{"formula": "Ba₂HO₆Pu", "sg": "P1", "xc": "r2SCAN", "magnitude of ms(Pu) with SOC [μB]": 1.00, "total spin magnetic moment with spin-orbit coupling [μB per formula unit]": 0.97}
{"formula": "Fe₈IrZr₃", "sg": "R3m", "xc": "r2SCAN", "magnitude of ms(Ir) with SOC [μB]": 0.81, "total spin magnetic moment with spin-orbit coupling [μB per formula unit]": 17.91}